Simulation summary

| compound | space group | functional | energy separation to the next valence band of the same spin [eV] |
|---|---|---|---|
| K<sub>3</sub>FeIn<sub>2</sub>O<sub>6</sub> | C2/m, No. 12 | r²SCAN+U | 0.00 |
| monoclinic Gd<sub>2</sub>MoO<sub>6</sub> | - | r²SCAN | 0.13 |
| lead cobalt tungstate | C2/m | r²SCAN+U | 0.13 |
| Li3Mn3Ti2O10 | P-1 | r²SCAN+U | 0.24 |
| Cs<sub>2</sub>CuNiCl<sub>6</sub> | I4/mmm, No. 139 | r²SCAN+U+rVV10 | 0.19 |
| Mg<sub>2</sub>MnTiN<sub>4</sub> | P2/m, No. 10 | r²SCAN | 0.00 |
| Sr<sub>5</sub>FeMo<sub>4</sub>O<sub>15</sub> | P1, No. 1 | r²SCAN+U | 0.04 |